Simulation summary

Formula, Space group, Theory, Sommerfeld parameter γ [mJ/(mol K²)]
Nb6AlPb, Pm-3, PBEsol+DMFT, 35.032